DFT results

Nd2Zn5Ge3 [Amm2] | DFT (r2SCAN) | ρ 7.35 g/cm3 | DOS at the Fermi level 0.326 per eV per atom